HSE06 with independent particles, at 589 nm gives Be4Si11H21 (space group P-1) (wavelength: 589) a refractive index at 589 nm, if that lies below the direct gap, on HSE06's bands of 2.03 and a birefringence at 589 nm, if that lies below the direct gap, on HSE06's bands of 0.506.